First-principles data

SnGeSe2 in R-3m
functional: PBE
conventional cell volume (hexagonal axes): 300.8 Å³
number of formula units Z: 3
volume per atom: 25.06 Å³

Zr3V2S2Se8 in P3m1
functional: PBE+D3(BJ)
unit cell volume: 322.3 Å³
number of formula units Z: 1
volume per atom: 21.49 Å³

Li2HAsS4 in P1
functional: PBEsol
volume of the unit cell (Z = 1): 150.8 Å³
volume per atom: 18.85 Å³

MgZnO2 in P4/mmm
functional: r²SCAN
conventional cell volume: 38.08 Å³
number of formula units Z: 1

B2 TiZn in Pm-3m
functional: r²SCAN
unit cell volume (2 atoms): 30.42 Å³

Ca9Sn3Si4O16I8 in P1
functional: r²SCAN+rVV10
unit cell volume (40 atoms): 804.0 Å³
volume per atom: 20.10 Å³

La2Ni3Si2 in C2/m
functional: r²SCAN
unit cell volume (14 atoms): 249.8 Å³

TlHfS2Cl in P21/m
functional: MACE-MPA-0 (machine-learned potential)
cell volume V: 270.8 Å³
number of atoms in the cell: 10
volume per atom: 27.08 Å³

Hf2Sn2S5Se3 in Pm
functional: rev-vdW-DF2
unit cell volume: 287.9 Å³
number of formula units Z: 1

RuCu7H6 in Fm-3m
functional: r²SCAN
cell volume V (Z = 4): 445.2 Å³

bismuth oxysulfide in Pnnm
functional: r²SCAN+D3(BJ)-ATM
unit cell volume (10 atoms): 177.2 Å³

NbPt2 in Immm
functional: r²SCAN
volume of the unit cell: 94.92 Å³
number of formula units Z: 2

rock salt thorium mononitride in Fm-3m
functional: r²SCANh
unit-cell volume (Z = 4): 137.5 Å³

Hf4Nb3C7 in C2/m
functional: PBEsol
cell volume V (28 atoms): 325.8 Å³

CsBiS2 in R-3m
functional: r²SCAN
unit cell volume (hexagonal axes): 369.3 Å³
number of atoms in the cell: 12

HfVBi in I4/mmm
functional: PBEsol
cell volume V (Z = 4): 249.7 Å³

CoAgGe in P21/c
functional: r²SCAN
unit cell volume: 1068 Å³
number of formula units Z: 24

Hf4CN3 in Pm-3m
functional: TPSS
cell volume V (Z = 1): 94.44 Å³
volume per atom: 11.80 Å³

Sr2SnRuO6 in I4/m
functional: SevenNet-0 (machine-learned potential)
remark: not the ground state
volume of the unit cell: 265.5 Å³
number of atoms in the cell: 20

NbAlMo6 in P4/mmm
functional: PET-OMat-S (machine-learned potential)
unit cell volume (Z = 1): 127.5 Å³

Hg4S3Se in Pm
functional: Stillinger-Weber (force field)
unit cell volume: 206.7 Å³
number of formula units Z: 1
volume per atom: 25.84 Å³

PuCo2B2 in I4/mmm
functional: r²SCAN
unit cell volume: 120.2 Å³
number of atoms in the cell: 10

ZrTi2N in Cmmm
functional: r²SCAN
unit-cell volume (8 atoms): 121.1 Å³
volume per atom: 15.14 Å³

Ir2Al3 in I4/mmm
functional: PBEsol
cell volume: 138.7 Å³
number of formula units Z: 2

LiAg2NbSe4 in P-42m
functional: r²SCAN+rVV10
unit cell volume: 229.4 Å³
number of formula units Z: 1
volume per atom: 28.67 Å³

ScRh2PtB in P4/mmm
functional: MS0
unit cell volume (5 atoms): 69.52 Å³
volume per atom: 13.90 Å³

Na2CuTaS4 in I-42m
functional: HSE06
cell volume (16 atoms): 390.5 Å³

GaAl2BP4 in R3m
functional: PBEsol
unit-cell volume (hexagonal axes): 435.1 Å³
number of formula units Z: 3

ScAuO in P4/nmm
functional: r²SCAN
cell volume: 91.92 Å³
number of atoms in the cell: 6
volume per atom: 15.32 Å³

KFeP in P4/nmm
functional: r²SCAN
volume of the conventional unit cell (6 atoms): 161.7 Å³

TlAg2IBr2 in P21/m
functional: r²SCAN+rVV10
cell volume V: 363.7 Å³
number of formula units Z: 2

CsTlO2 in P63/mmc
functional: r²SCAN
unit cell volume (8 atoms): 147.2 Å³